Computed values

When moganite-type aluminum phosphate (calculated at 300 K) is calculated with DFT-r2SCAN, the isochoric heat capacity is 1.94 MJ/(m³ K).